With r²SCAN, we obtain for cubic TiAgZnAl [F-43m] a cell volume of 251.4 Å³, a number of formula units Z of 4 and a volume per atom of 15.71 Å³.

With r²SCAN, we obtain for Be2SnPbPAs3 [P1] a cell volume (Z = 1) of 177.2 Å³.

With r²SCAN, we obtain for tetragonal RbKNa₂S₂ [P4mm] a cell volume of 161.1 Å³ and a number of formula units Z of 1.

Calculations on orthorhombic BaGa₂Al [Pnma] with r²SCAN yield a cell volume of 796.2 Å³ and a number of atoms in the cell of 32.

Calculations on CsKPb2I6 [P4/mmm] with PET-OMAD-S (machine-learned potential) yield a cell volume (10 atoms) of 484.8 Å³.

Calculations on trigonal GaSbO₄ [P3₁21] with GGA-PBE yield a cell volume (18 atoms) of 296.2 Å³.

Calculations on tetragonal Ru₂Pt [I4/mmm] with r²SCAN+SOC yield a cell volume of 84.60 Å³ and a number of formula units Z of 2.

With rev-vdW-DF2, we obtain for L12 LaPb3 [Pm-3m] a cell volume of 125.4 Å³, a number of formula units Z of 1 and a volume per atom of 31.34 Å³.

With WC, we obtain for cubic CaFeO₃ a cell volume (5 atoms) of 52.08 Å³.

Calculations on HfTiSi4 [P2/c] with SevenNet-0 (machine-learned potential) yield a cell volume of 181.4 Å³ and a number of formula units Z of 2.

Calculations on cubic BaZr₃ [Fm-3m] with PBE+SOC yield a cell volume of 424.2 Å³ and a number of atoms in the cell of 16.

Calculations on orthorhombic Ba₄Pd₂CuAuP₄ [Imm2] with SOGGA yield a cell volume (Z = 2) of 557.7 Å³ and a volume per atom of 23.24 Å³.

Calculations on orthorhombic Cu₄AuGa₂ [Immm] with r²SCAN yield a cell volume of 192.2 Å³, a number of formula units Z of 2 and a volume per atom of 13.73 Å³.

With r²SCAN+rVV10, we obtain for orthorhombic CaAu₂SnS₄ [I222] a cell volume of 389.4 Å³ and a number of atoms in the cell of 16.

Calculations on 1T-PtSe₂ [P-3m1] with PBE+D3(BJ) yield a cell volume (3 atoms) of 59.20 Å³ and a volume per atom of 19.73 Å³.

With r²SCAN+U, we obtain for monoclinic CaTiV(PO₄)₃ [Cc] a cell volume of 923.0 Å³ and a number of atoms in the cell of 72.

Calculations on trigonal ZrWMo₂N₄ [P-3m1] with GGA-PBE yield a cell volume (Z = 1) of 84.86 Å³.

Calculations on orthorhombic RhBi₃ [Pnma] with r²SCAN+D4 yield a cell volume (16 atoms) of 433.4 Å³ and a volume per atom of 27.09 Å³.

Calculations on tetragonal NiAgSn [I4/mmm] with r²SCAN yield a cell volume of 209.6 Å³ and a number of formula units Z of 4.

With PET-MAD-S 1.6 (machine-learned potential), we obtain for TaHfC2 [C2/m] a cell volume of 281.3 Å³ and a number of atoms in the cell of 24.

With DFT-LDA, we obtain for rhombohedral Sb₂Te₃ [R-3m] a cell volume (hexagonal axes) of 457.3 Å³ and a number of formula units Z of 3.

Calculations on cubic LuH₂ with GGA-PBE yield a cell volume of 125.9 Å³, a number of formula units Z of 4 and a volume per atom of 10.50 Å³.

Calculations on Ho2Pt5Si2 [P4/mmm] with r²SCAN yield a cell volume of 152.5 Å³, a number of formula units Z of 1 and a volume per atom of 16.94 Å³.

With GGA-PBEsol, we obtain for cubic Ag₆ZnO₈ [Fm-3m] a cell volume of 917.5 Å³ and a number of formula units Z of 4.